Calculated properties

CdHf (Pm-3m, cubic) | r2SCAN | unit cell volume: 41.56 Å³ | number of atoms in the cell: 2
Cl3NaO2Tl2 (Pmmn, orthorhombic) | r2SCAN+rVV10 | volume of the conventional unit cell: 344.0 Å³ | number of atoms in the cell: 16 | volume per atom: 21.50 Å³
3R-zirconium dichloride | revTPSS (remark: it relaxed far from the starting structure) | unit cell volume (hexagonal axes, 9 atoms): 242.5 Å³
Al3FeGe2Mg3 (P-62m, hexagonal) | r2SCAN | unit cell volume: 150.4 Å³ | number of atoms in the cell: 9
fcc aluminum | SCAN | unit cell volume: 64.26 Å³ | number of atoms in the cell: 4 | volume per atom: 16.07 Å³
AsBa2SbZn (P21/m, monoclinic) | r2SCAN | unit cell volume (10 atoms): 353.2 Å³
O2Sc2Se (P-3m1, trigonal) | r2SCAN | volume of the conventional unit cell (Z = 1): 71.60 Å³
O5Pb2Zr (P21/c, monoclinic) | r2SCAN+rVV10 | cell volume V: 452.5 Å³ | number of formula units Z: 4
rosiaite-type strontium metaantimonate | r2SCAN | unit cell volume (9 atoms): 130.9 Å³ | volume per atom: 14.54 Å³
CLu4S3 (I4/mmm, tetragonal) | r2SCAN+SOC | cell volume: 293.9 Å³ | number of formula units Z: 2
O9Pb3Ti2Zr (Pmm2, orthorhombic) | PBEsol | unit-cell volume: 199.6 Å³ | number of formula units Z: 1 | volume per atom: 13.30 Å³
AlAs2Ga (Ima2, orthorhombic) | GFN1-xTB (tight binding) | conventional cell volume: 729.8 Å³ | number of formula units Z: 8
Cd7Te8Zn (P3m1, trigonal) | PBEsol | volume of the conventional unit cell: 535.1 Å³ | number of formula units Z: 1
Nb2NiSn (P4/mmm, tetragonal) | r2SCAN | unit cell volume: 66.76 Å³ | number of formula units Z: 1
Mn3N (P6322, hexagonal) | MACE-MPA-0 (machine-learned potential) (remark: not the ground state) | volume of the unit cell: 78.32 Å³ | number of formula units Z: 2 | volume per atom: 9.790 Å³
Pb4HgZnTe6 (P3m1) | B3LYP | unit cell volume (12 atoms): 531.4 Å³ | volume per atom: 44.28 Å³